formula & space group & system & theory & remark & result & experiment \\
\hline
MgBeZn₂S₄ & I4̄2m & - & PBEsol & - & median energy of the optical transitions 6.442 eV & - \\
TiIrGa₂ & Cmcm & - & r2SCAN & - & absorption of a small sphere in water (400 to 700 nm) 13 μm²/μm³; absorption of a small sphere in water (700 to 1350 nm) 4.5 μm²/μm³ & - \\
RbCrV2O7 & P2/c & - & r2SCAN & - & shear modulus 44 GPa; Young's modulus 109 GPa & - \\
TiVCu₂Ge₄ & P4mm & - & HSE12 & - & calculated band gap 0.00 eV & - \\
CaCuP & P6₃/mmc & - & AM05 & doubtful: the average over energy may be far from the value at the Fermi level itself, and can even change the other way & density of states within about 0.2 eV of the Fermi level 0.149 states/eV per atom & - \\
ZnWN2 & P63/mmc & Zn vacancy, in equilibrium with the phases into which the crystal would decompose & r2SCAN with HSE06 band edges & Its formation energy is below zero at every Fermi level, so either the crystal takes up this defect in bulk, or a competing phase that would limit it isn't listed & formation energy with Fermi level in mid gap -1.39 eV & - \\
La₂Ag₃Ga (0 0 1) & Pmm2 & outermost layer Ag, subsurface Ag and La and, on the other side, outermost layer La, subsurface Ag & r2SCAN & - & mean surface energy 1.08 J/m²; mean tensile surface stress averaged over directions 0.2 N/m & - \\
rock-salt yttrium nitride & - & - & r2SCAN & - & energy above hull 0.0 meV/atom; cohesive energy 6.41 eV/atom; density 5.83 g/cm³ & cohesive energy 1197 kJ/mol (heats of formation), density 5.9 g/cm³ (cubic, theoretical (fully dense) density) \\
C18H32Cl2CoN12O4 & P-1 & - & r2SCAN+rVV10 shifted to the HSE06 gap & - & onset of direct absorption at 1 per μm 6.02 eV; calculated onset above band gap 1.42 eV; onset of direct absorption at 10 per μm 7.59 eV; direct absorption at 589 nm 0.00 per μm; efficiency of an ideal solar cell 0.5 μm thick by direct absorption 0.0 % & - \\
Zr₄Cu₃As₈ & P4̄m2 & - & r2SCAN & - & shear modulus 57.1 GPa; Young's modulus 147 GPa; Poisson ratio 0.29; density 7.22 g/cm³; hydrostatic bulk modulus 116 GPa; universal anisotropy index 0.17 & - \\
Ti₂TaAl₃ & Cmmm & neutral Al vacancy (next to 4 Al, 4 Ta and 4 Ti), 36-atom cell, from the pure elements & PBEsol & doubtful & formation energy 2.95 eV & - \\
SrLa₂Ag₂ & Cmcm & - & r2SCAN & - & electrons per atom (filled shells, La 5d) 2.5; band centre from the Fermi level (filled shells, La 5d) -1.19 eV; electrons per atom (filled shells, La 4f) 0.1; band centre from the Fermi level (filled shells, La 4f) -1.21 eV; electrons per atom (filled shells, Ag 4d) 9.8; band centre from the Fermi level (filled shells, Ag 4d) -5.01 eV & - \\
CrFeIr₂ & P4/mmm & - & r2SCAN & - & interband ε2 (3 eV) 32; interband ε2 (5 eV) 7.9 & - \\
La₅PtZn₄ (1 1 0) & P4/mmm & 7.8 Å film & PBEsol & - & calculated band gap 0.00 eV & - \\
ZnIn2SnAs4 & I-42m & - & r2SCAN+rVV10 & - & density 5.58 g/cm³; energy above competing phases 6 meV/atom; cohesive energy 3.13 eV/atom & - \\
C₆H₄CdNO₅P & P2₁/c & - & r2SCAN+rVV10 & - & hole mass (along c) 2.3 m_e; hole mass (along b) 2.4 m_e; hole mass (normal to the bc plane) 26 m_e & - \\
YZrCu & C2/m & - & r2SCAN & - & plasma frequency 2.56 eV; rms Fermi velocity 2.35 ×10⁵ m/s; resistivity times mean free path 19.3 ×10⁻¹⁶ Ω m²; lowest plasma frequency 1.95 eV; highest plasma frequency 3.09 eV; resistivity times mean free path along best axis 14.8 ×10⁻¹⁶ Ω m² & - \\
MnFeRuSi & F-43m & - & r2SCAN & - & states at the Fermi level per eV per atom of its element (Mn 3d) 0.48; states at the Fermi level per eV per atom of its element (Fe 3d) 1.00; states at the Fermi level per eV per atom of its element (Ru 4d) 0.50; states at the Fermi level per eV per atom of its element (Si 3p) 0.12 & - \\
Y₃MgRh₄ & R3̄m & - & r2SCAN & - & nearest neighbours (Y–Rh) 2.77 Å; nearest neighbours (Mg–Rh) 2.86 Å & - \\
Sr₃RuFe₂O₉ & P4/mmm & - & r2SCAN & - & magnetic moment 0.72 μB per atom & - \\
Cr₄MgGa & P4/nmm & on the lattice of Cr4AlGa & r2SCAN & doubtful & spin polarisation near the Fermi level 10.23 %; largest spin moment on one atom 2.447 μB; Poisson's ratio (Hill average) 0.243; longitudinal speed of sound in a polycrystal 7.148 km/s; transverse speed of sound in a polycrystal 4.166 km/s; elastic Debye temperature 596.1 K & - \\
Bi2S5 & Ama2 & - & HSE06 & - & calculated band gap 1.03 eV & - \\
CaTe₂ & Pa3̄ & F substituting for Te, in the growth that favours it most & r2SCAN+rVV10 with HSE06 band edges & - & formation energy with Fermi level at valence band top (charge +1) 1.09 eV; formation energy with Fermi level at valence band top (charge 0) 2.04 eV; formation energy with Fermi level at valence band top (charge -1) 2.21 eV & - \\
interface between Pd(001) and CaF₂(110) (fluorite structure) & - & - & r2SCAN+rVV10 with HSE06 band edges & - & electron barrier 4.84 eV & - \\
V₂W₂AlC₃ & P6₃/mmc & - & r2SCAN & - & calculated band gap 0.00 eV & - \\
La₂Ru₂Al & Immm & - & r2SCAN & - & mean Bader basin volume (La) 22.4 Å³; mean Bader basin volume (Ru) 26.8 Å³; mean Bader basin volume (Al) 11.3 Å³ & - \\
Mg₂HgZnSe₄ & I4̄2m & - & r2SCAN+SOC & - & undoped conductivity over relaxation time (900 K) 0.00039 ×10¹⁸ per Ω m s & - \\
HfZr₄TiSi₄ (2 0 1) & P4/m & outermost layer 2 Si, subsurface 2 Zr & r2SCAN & - & work function 4.09 eV & - \\
RbCu4S3 & P4/mmm & - & PET-OMAD-S (machine-learned potential) & - & bulk modulus 49 GPa & - \\
GdPdP & P63/mmc & - & r2SCAN & - & formation energy -1.35 eV per atom & - \\
MgPSe₃/BiOBr vdW heterojunction & - & - & r2SCAN+rVV10 with HSE06 band edges & this method failed a lab check: barrier for holes & hole barrier from the lower sheet into the upper -1.36 eV & - \\
Lu₂AsO₂ & I4/mmm & - & SevenNet-0 (machine-learned potential) & without LO-TO splitting & highest zone-center phonon 545 cm⁻¹ & - \\